Calculated properties

compound & symmetry & theory & remark & magnetic moment per formula unit [μB] \\
\hline
Rb$_2$VCl$_3$F & Immm & PBE0-1/3 & not the ground state & 3.00 \\
HfSiO4 & I41/amd & HSE06 & - & 0.00 \\
SrWBS$_5$ & P2$_1$/c & r2SCAN & - & 0.00 \\
Gd$_4$O$_5$ & Iba2 & r2SCAN & - & 0.00 \\
HfTiS4 & P-3m1 & r2SCAN+D4 & - & 0.00 \\
La$_2$GaAlO$_6$ & R$\bar{3}$ & r2SCAN & - & 0.00 \\
MnPd$_2$Pb & Fm$\bar{3}$m & r2SCAN+SOC & - & 4.46 \\
AcCrPuO$_6$ & P$\bar{3}$1c & r2SCAN & - & 5.00 \\
Re$_3$NiB & P6$_3$/mmc & r2SCAN & - & 0.00 \\
MoAl$_5$ & P6$_3$22 & r2SCAN & - & 0.00 \\
CsY$_2$CuS$_4$ & Cmcm & r2SCAN & - & 0.00 \\
CsYTe$_2$ & R$\bar{3}$m & r2SCAN+rVV10 & - & 0.00 \\
ScAl$_2$B$_6$ & P6/mmm & r2SCAN & - & 0.00 \\
Ti$_2$W$_4$Al$_2$C$_5$ & P$\bar{6}$m2 & PBEsol & - & 0.00 \\
Ba$_2$MnTeO$_6$ & Fm$\bar{3}$m & SCAN & not the ground state & 5.0 \\
Sr$_4$Fe$_6$TeO$_{16}$ & Fmm2 & r2SCAN & - & 0.00 \\